Computed values

[r2SCAN] IrBi2 [Pnnm]: magnetic moment = 0.00 μB/formula unit
[HISS] BaOsF6 [R-3, No. 148]: total spin moment per formula unit = 2.0 μB
[r2SCAN] LaCo2Sn2 [C2/m, No. 12]: net moment = 0.00 μB/formula unit
[HSE06] MnF3 [C2/c, No. 15]: total spin moment = 4.0 μB/formula unit
[r2SCAN] MgTi2Tc [Fm-3m]: magnetic moment = 0.00 μB/formula unit
[r2SCAN] Rb2SiF6 [P63mc]: total magnetic moment per formula unit = 0.00 μB
[r2SCAN+rVV10] Cs4PdTe2Br2 [Cmmm, No. 65]: total magnetization = 0.00 μB per formula unit
[r2SCAN] Tl2S3 [Cc, No. 9]: total magnetic moment = 0.00 μB per formula unit
[r2SCAN] SrHfO3 [Pnma]: net magnetic moment = 0.00 μB per formula unit
[HSE06] Li2PdC2 [P-3m1, No. 164]: net magnetic moment = 0.00 μB/formula unit
[r2SCAN+U] Li3Ti2V3O10 [P-1, No. 2]: net moment = 0.00 μB/formula unit
[r2SCAN] In3C [Pm-3m]: magnetic moment = 0.00 μB/formula unit
[r2SCAN+rVV10] LiYCu2Sb2 [P-3m1, No. 164]: net moment = 0.00 μB/formula unit
[r2SCAN+U] RbAgNpCl6 [P-31c, No. 163]: net moment per formula unit = 3.00 μB
[r2SCAN+rVV10] Tl4ScPu3S8 [R-3m, No. 166]: magnetic moment per formula unit = 0.00 μB
[r2SCAN+rVV10] Rb2K2I [P-3m1]: magnetic moment per formula unit = 0.00 μB
[r2SCAN] Ni2SiO4 [Pnma]: total magnetic moment = 0.00 μB/formula unit
[PBEsol] MoAu3Te4 [P-43m, No. 215] (remark: another spin order may be lower): net magnetic moment = 0.88 μB per formula unit
[r2SCAN+rVV10] CoSn-type RhPb: net magnetic moment = 0.00 μB per formula unit
[r2SCAN] YbAg5 [F-43m, No. 216]: total spin moment = 0.00 μB per formula unit
[PBEsol] YMgAl [F-43m, No. 216]: total magnetic moment = 0.00 μB per formula unit
[HSEsol] KLaRu2O6 [P4/mmm] (remark: doubtful; another spin order may be lower): total magnetic moment per formula unit = 4.00 μB
[HSE06] titanite-type CaAlTaO5: total spin moment per formula unit = 0.00 μB
[PBEsol] DyPt2Si2 [P4/nmm] (remark: other calculations of this phase find no net moment): total magnetic moment = 4.70 μB/formula unit
[r2SCAN+rVV10] TiSBr [Pmmn]: total magnetization per formula unit = 0.00 μ_B
[r2SCAN+rVV10] BaPr2Cu2 [Cmmm, No. 65] (remark: 4f moments left out; the magnetic order is undecided): total magnetization = 0.27 μB per formula unit
[r2SCAN] SrTiF6 [R-3m, No. 166]: magnetic moment = 0.00 μB/formula unit
[PBE0] RbMn2TcN4 [I-42m]: net moment per formula unit = 0.00 μB
[HSE06] defect chalcopyrite HgAl2Se4 [I-4]: magnetic moment per formula unit = 0.00 μB
[r2SCAN] CaNiSi [P4/nmm, No. 129]: magnetic moment = 0.00 μB per formula unit
[r2SCAN] Co6IrPt [P4/mmm, No. 123] (remark: another spin order may be lower): magnetic moment = 13.10 μB per formula unit
[r2SCAN] Fe2Rh6Pt [C2/m, No. 12]: net moment = 0.00 μB/formula unit